Simulation summary

Ta4IrRuAl6 (No. 164) | r²SCAN | conventional cell volume (12 atoms): 183.1 Å³
InGa3P3Sb (No. 160) | HSE | conventional cell volume (hexagonal axes): 570.0 Å³ | number of formula units Z: 3
MoNi (P4/nmm) | r2SCAN+rVV10 | conventional cell volume (Z = 2): 52.08 Å³
TaLuS2 (No. 187) | GGA-PBEsol | conventional cell volume: 80.86 Å³ | number of formula units Z: 1